Ba3GaSn2O9 (barium gallium tin oxide) (P-3m1, trigonal) by r²SCAN -> V/N 13.7 Å³ per atom
intermetallic U2Co2In (P4/mbm, tetragonal), (1 0 0)-oriented surface, 11.0 Å slab by GGA-PBEsol -> γ_surf 1.90 J/m²